Within HSE06 hybrid DFT, melilite-type Y2Be2SiO7 is found to have an ε_∞ of 3.28, a refractive index (RI) of 1.81, a birefringence δ of 0.034, a sub-gap reflectivity R of 0.083 and an electronic polarizability of 13.0 Å³ per formula unit.